Calculated properties

Formula & Symmetry & Method & Remark & Result \\
\hline
As2Se3 & C2/m & PBE+D4 & - & volume of the unit cell 461.2 Å³; number of formula units Z 4 \\
PbHg$_{2}$SiP$_{4}$ & I$\bar{4}$ & HSE06 & - & unit cell volume (Z = 2) 381.2 Å³; volume per atom 23.83 Å³ \\
FeRb$_{2}$Br$_{5}$ & I4mm & PET-OMat-S (machine-learned potential) & not the ground state & unit cell volume 616.0 Å³; number of formula units Z 2 \\
Sr$_{2}$LiNS & P4/mmm & PBEsol+D3 & - & cell volume 99.32 Å³; number of formula units Z 1; volume per atom 19.86 Å³ \\
InLiS$_{2}$ & R$\bar{3}$m & CAM-B3LYP & - & cell volume V (hexagonal axes) 224.7 Å³; number of atoms in the cell 12 \\
AlGa$_{2}$InP$_{4}$ & Amm2 & PBEsol & - & unit cell volume (32 atoms) 685.5 Å³; volume per atom 21.42 Å³ \\
Bi$_{2}$GaIn & R3m & LAK & - & unit cell volume (hexagonal axes) 462.1 Å³; number of formula units Z 3 \\
TiZrB & Cm & HISS & - & unit cell volume (12 atoms) 179.2 Å³; volume per atom 14.93 Å³ \\
PbTi$_{2}$C MAX phase & - & r2SCAN & - & unit cell volume (Z = 2) 124.6 Å³ \\
Ga$_{2}$PdCo$_{2}$IrMn$_{2}$ & P$\bar{4}$m2 & r2SCAN & - & cell volume V (8 atoms) 104.7 Å³ \\
Zn$_{2}$SSe & Cm & MACE-MPA-0 (machine-learned potential) & - & unit cell volume 352.2 Å³; number of atoms in the cell 16; volume per atom 22.01 Å³ \\
Li2TaNbO6 & R3 & LDA & - & unit cell volume (hexagonal axes) 306.4 Å³; number of formula units Z 3; volume per atom 10.21 Å³ \\
ZrPaC$_{2}$ & R$\bar{3}$m & r2SCAN & - & volume of the unit cell (hexagonal axes, 12 atoms) 178.4 Å³; volume per atom 14.87 Å³ \\
willemite-II Si3N4 & I-43d & r2SCAN+rVV10 & - & cell volume V 266.6 Å³; number of atoms in the cell 28 \\
SrNi2As2 & P4/nmm & r2SCAN & - & volume of the unit cell (10 atoms) 172.0 Å³ \\
RbGeCl$_{3}$ & P2$_{1}$/m & PBEsol & - & cell volume V (10 atoms) 301.7 Å³ \\